Calculated properties

B20 RuGe (P213), Ge vacancy | r2SCAN with HSE06 band edges | unpaired electrons (charge 0): 0.00 | unpaired electrons (charge -1): 1
hexagonal Ag2HfF6 (P-62m), substitutional Sc impurity at the Hf site | r2SCAN with HSE06 band edges (remark: further charges may be stable) | unpaired electrons (charge 0): 1 | unpaired electrons (charge -1): 0.00
orthorhombic RTP (Pna2_1), substitutional Al impurity at the Ti site, position 4a, x/a = 0.25, y/b = 0.76, z/c = 0.82 | r2SCAN with HSE06 band edges | unpaired electrons (charge +1): 0.00 | unpaired electrons (charge 0): 1 | unpaired electrons (charge -1): 0.00
orthorhombic ordered InAs0.75P0.25 (Pmm2), P-on-In antisite, position 1a, x/a = 0, y/b = 0, z/c = 0 | r2SCAN+rVV10 with HSE06 band edges (remark: further charges may be stable) | unpaired electrons (charge +2): 0.00 | unpaired electrons (charge +1): 1
MgZnSe2 (Pmc21), Li on Mg's site | r2SCAN+rVV10 with HSE06 band edges (remark: further charges may be stable) | unpaired electrons (charge 0): 1 | unpaired electrons (charge -1): 0.00
Cu8SiSe6 (Pmn21), Cu on Si's site | r2SCAN with HSE06 band edges (remark: further charges may be stable; By its imaginary polar vibration the perfect crystal would distort at 0 K, and these numbers are for the undistorted form) | unpaired electrons (charge -1): 2 | unpaired electrons (charge -2): 1 | unpaired electrons (charge -3): 0.00